Simulation summary

Task: estimate the DFT-r2SCAN result for AlInSi2O7 [C2].
Answer: lowest optical phonon at the zone centre (negative if imaginary) 58.75 cm⁻¹, mean electronic relative permittivity 3.125 and long-wavelength refractive index (mean over directions) 1.768

Task: estimate the DFT-r2SCAN result for LuGa₂N₃ [Imm2].
Answer: lowest optical phonon at the zone centre (negative if imaginary) 114.1 cm⁻¹

Q: What does DFT-HSE06 give for YIn₂GaN₄ [P4̄2m]?
A: The lowest optical phonon at the zone centre (negative if imaginary) is 127.6 cm⁻¹.

Task: estimate the DFT-PBEsol result for BaMgOPo [P6₃mc] (+2% biaxial strain in the (0001) plane).
Answer: lowest optical phonon at the zone centre (negative if imaginary) 38.76 cm⁻¹

Q: What does DFT-PBEsol give for Hf2V3Co [R-3m] (+1% uniaxial strain along [11-20])?
A: The lowest optical phonon at the zone centre (negative if imaginary) is 106.8 cm⁻¹.

Q: What does DFT-PBEsol give for Ta₈Al [I4/mmm] (+1% biaxial strain in the (001) plane, other dimensions held)?
A: The lowest optical phonon at the zone centre (negative if imaginary) is 58.83 cm⁻¹.

Task: estimate the DFT-r2SCAN result for C49 zirconium disilicide.
Answer: lowest optical phonon at the zone centre (negative if imaginary) 154.8 cm⁻¹

Task: estimate the DFT-PBEsol result for Mg₃ZnSi₂O₈ [R3̄m].
Answer: lowest optical phonon at the zone centre (negative if imaginary) 136.6 cm⁻¹, mean electronic relative permittivity 3.346, long-wavelength refractive index (mean over directions) 1.829 and birefringence (extraordinary less ordinary index) -0.032

Q: What does DFT-PBEsol give for MgSnAsP [I2₁2₁2₁] (on the lattice of MgGeAsP)?
A: The lowest optical phonon at the zone centre (negative if imaginary) is 30.68 cm⁻¹.

Task: estimate the PET-MAD-S 1.6 (machine-learned potential) result for MgIrZn [Amm2].
Answer: lowest optical phonon at the zone centre (negative if imaginary) 64.38 cm⁻¹

Q: What does DFT-PBEsol give for HfTi₂Ga [Pmmm]?
A: The lowest optical phonon at the zone centre (negative if imaginary) is 121.3 cm⁻¹, the electron-phonon coupling constant λ is 0.644 and the electrons' mean free path at 300 K is 2.527 nm.

Q: What does r2SCAN+D3(BJ) give for WSnS₂Se₂ [P6̄m2]?
A: The lowest optical phonon at the zone centre (negative if imaginary) is 21.96 cm⁻¹.

Task: estimate the DFT-r2SCAN result for Na₂TaBiO₆ [R3].
Answer: lowest optical phonon at the zone centre (negative if imaginary) 61.48 cm⁻¹, mean electronic relative permittivity 5.095, long-wavelength refractive index (mean over directions) 2.257 and birefringence (extraordinary less ordinary index) 0.027

Task: estimate the HSEsol result for NbSi2 [Cmcm].
Answer: lowest optical phonon at the zone centre (negative if imaginary) 111.8 cm⁻¹

Q: What does PET-MAD-S 1.6 (machine-learned potential) give for Cd₂Mg₃S₂Te₃ [R3m] (+1% biaxial strain in the (0001) plane)?
A: The lowest optical phonon at the zone centre (negative if imaginary) is 22.88 cm⁻¹.

Q: What does DFT-HSE06 give for Mo₂BP [P6₃/mmc]?
A: The lowest optical phonon at the zone centre (negative if imaginary) is 132.5 cm⁻¹.

Task: estimate the PET-OMat-S (machine-learned potential) result for RhAg4 [I4/m] (-2.4% uniaxial strain along [001]).
Answer: lowest optical phonon at the zone centre (negative if imaginary) 102.1 cm⁻¹

Q: What does DFT-r2SCAN give for ordered Ge₀.₂₅Si₀.₇₅ [P4̄m2] (+1.5% biaxial strain in the (001) plane)?
A: The lowest optical phonon at the zone centre (negative if imaginary) is 135.2 cm⁻¹, the mean lattice thermal conductivity at 300 K is 81.16 W/(m K), the lattice thermal conductivity across the c axis at 300 K is 88.53 W/(m K) and the mean lattice thermal conductivity at 300 K with a single isotope of each element is 91.22 W/(m K).
In the lab, Ge0.25Si0.75 (alloy, amorphous) shows a thermal conductivity of 0.76 W/(m K) (film, differential 3-omega).

Q: What does LC-ωPBE give for Mg₂Sc₂MoWO₈ [C2/m] (remark: not the ground state)?
A: The lowest optical phonon at the zone centre (negative if imaginary) is -130.5 cm⁻¹.

Task: estimate the SevenNet-l3i5 (machine-learned potential) result for Mg₂HgZn₃Te₆ [P3m1].
Answer: lowest optical phonon at the zone centre (negative if imaginary) 19.19 cm⁻¹

Task: estimate the rVV10 result for YHBrI [P63mc] (+1% uniaxial strain along [0001]).
Answer: lowest optical phonon at the zone centre (negative if imaginary) 16.57 cm⁻¹

Q: What does DFT-HSE06 give for NaPd₂ [Fd3̄m]?
A: The lowest optical phonon at the zone centre (negative if imaginary) is 87.65 cm⁻¹.

Q: What does DFT-HSE06 give for Ga₂AlAs₃ [P3m1] (+3.6% biaxial strain in the (0001) plane, other dimensions held)?
A: The lowest optical phonon at the zone centre (negative if imaginary) is 41.21 cm⁻¹.

Q: What does DFT-PBEsol give for BaVAsO₆ [P312]?
A: The lowest optical phonon at the zone centre (negative if imaginary) is -86.98 cm⁻¹, the mean electronic relative permittivity is 4.813 and the long-wavelength refractive index (mean over directions) is 2.194.

Q: What does DFT (LDA) give for AuSnBi [F4̄3m]?
A: The lowest optical phonon at the zone centre (negative if imaginary) is 92.67 cm⁻¹.

Q: What does N12 give for BeCdO2 [P-4m2]?
A: The lowest optical phonon at the zone centre (negative if imaginary) is 176.4 cm⁻¹.

Q: What does rVV10 give for carbon dioxide-I (at 4 GPa)?
A: The lowest optical phonon at the zone centre (negative if imaginary) is 104.4 cm⁻¹.

Task: estimate the optPBE-vdW result for AlGeO₃ [P3̄1m].
Answer: lowest optical phonon at the zone centre (negative if imaginary) 191.1 cm⁻¹

Q: What does r2SCAN+D3(BJ) give for Sn₃SSe₅ [P3m1] (on the lattice of Pt3SSe5)?
A: The lowest optical phonon at the zone centre (negative if imaginary) is 45.77 cm⁻¹.

Task: estimate the PET-OMAD-S (machine-learned potential) result for Ga₄PAs₂Sb [Amm2].
Answer: lowest optical phonon at the zone centre (negative if imaginary) 46.37 cm⁻¹, mean lattice thermal conductivity at 300 K 17.87 W/(m K) and mean lattice thermal conductivity at 300 K with a single isotope of each element 18.18 W/(m K)

Task: estimate the PET-OMat-S (machine-learned potential) result for Nb2Mo4CuPt [Pmmm].
Answer: lowest optical phonon at the zone centre (negative if imaginary) 58.40 cm⁻¹

Q: What does EAM (force field) give for TiPt₄Al [Cmmm] (remark: doubtful: it relaxed to a cell whose proportions differ from the given one's by over 8%)?
A: The lowest optical phonon at the zone centre (negative if imaginary) is 80.16 cm⁻¹.